{"formula": "YAg (100) on a Gd3GaO6 (110) substrate", "xc": "r2SCAN+rVV10", "shortest nearest-neighbor distance across the interface [Å]": 2.20, "interface dipole Δ [eV]": 1.38}
{"formula": "Be (0001) on a Ca4Bi2O (001) substrate", "xc": "r2SCAN+rVV10", "shortest nearest-neighbor distance across the interface [Å]": 2.72, "interface dipole Δ [eV]": 2.06}
{"formula": "Fe3Si (110) on a PbZrO3 (001) substrate", "xc": "r2SCAN+rVV10", "shortest nearest-neighbor distance across the interface [Å]": 1.97, "interface dipole Δ [eV]": 1.65}
{"formula": "TiAl3 (001) on a WSe2 (0001) substrate", "xc": "r2SCAN+rVV10", "shortest nearest-neighbor distance across the interface [Å]": 2.61, "interface dipole Δ [eV]": 0.07}
{"formula": "Fm-3m MgO(100) on P4/nmm AgLaOS(001), fit 3", "xc": "r2SCAN+rVV10", "shortest nearest-neighbor distance across the interface [Å]": 2.32}
{"formula": "TaAs (001) on a Nb3Pt (100) substrate", "xc": "r2SCAN+rVV10", "shortest nearest-neighbor distance across the interface [Å]": 2.50, "ΔΦ (TaAs relative to Nb3Pt) [eV]": -0.0995}
{"formula": "Ti5Te4 (100) on a Cu2O (110) substrate", "xc": "r2SCAN+rVV10", "shortest nearest-neighbor distance across the interface [Å]": 2.00, "interface dipole Δ [eV]": -0.184}
{"formula": "P63mc MoN(10-10) on Pm-3m KZnF3(100)", "xc": "r2SCAN+rVV10", "shortest nearest-neighbor distance across the interface [Å]": 1.92}
{"formula": "CoSi (110) on a Dy2O3 (110) substrate", "xc": "r2SCAN+rVV10", "shortest nearest-neighbor distance across the interface [Å]": 1.68, "interface dipole Δ [eV]": 2.87}
{"formula": "LaBr3 (10-11) on a Ge (100) substrate", "xc": "r2SCAN+rVV10", "shortest nearest-neighbor distance across the interface [Å]": 2.69}
{"formula": "SiC2N4 (100) on a TaON (11-1) substrate", "xc": "r2SCAN+rVV10", "shortest nearest-neighbor distance across the interface [Å]": 1.63}
{"formula": "HoRh (111) on a GeSb2Te4 (0001) substrate", "xc": "r2SCAN+rVV10", "shortest nearest-neighbor distance across the interface [Å]": 2.60, "interface dipole Δ [eV]": -1.62}